First-principles data

With PBEsol, we obtain for HgZnSiS4 (I-4) a volume of the unit cell (Z = 2) of 297.1 Å³. Calculations on RbNiP3O9 (R3) with MACE-MPA-0 (machine-learned potential) yield a volume of the unit cell (hexagonal axes) of 657.5 Å³, a number of atoms in the cell of 42 and a volume per atom of 15.66 Å³.